Calculated properties

Q: What does a learned potential, quasi-harmonic to first order, on a structure that the potential relaxed and DFT didn't give for Nd2Ni3As4 in C222?
A: The thermal expansion along c at 300 K by a learned potential is 14.1 10⁻⁶/K.